Computed values

compound & symmetry & method & result \\
\hline
trigonal SrSn$_{4}$O$_{9}$ & P321, trigonal & DFT-HSE06 & unit cell volume 653.5 Å³; number of formula units Z 3 \\
tetragonal Ta$_{5}$Rh & P4/mmm, tetragonal & PET-OMat-S (machine-learned potential) & cell volume 105.1 Å³; number of atoms in the cell 6; volume per atom 17.52 Å³ \\
monoclinic BaBi$_{2}$S$_{3}$O$_{3}$ & Cm, monoclinic & DFT-PBEsol & volume of the conventional unit cell 385.7 Å³; number of formula units Z 2; volume per atom 21.43 Å³ \\
monoclinic Li$_{3}$AuO$_{3}$ & C2/m, monoclinic & DFT-HSE06 & volume of the conventional unit cell 294.0 Å³; number of formula units Z 4; volume per atom 10.50 Å³ \\